{"compound": "monoclinic GeSi3O8", "space_group": "P2/m", "method": "rigid-ion Morse (force field)", "volume of the conventional unit cell [Å³]": 103.3, "number of atoms in the cell": 12, "volume per atom [Å³]": 8.606}
{"compound": "LiPdGa2", "space_group": "Fm-3m", "method": "PET-MAD-S 1.6 (machine-learned potential)", "volume of the conventional unit cell [Å³]": 229.0, "number of atoms in the cell": 16}